Computed values

Calculations on Sr7Ta2O12 (space group R32) with DFT-r2SCAN yield a unit cell volume (hexagonal axes) of 980.3 Å³ and a number of atoms in the cell of 63.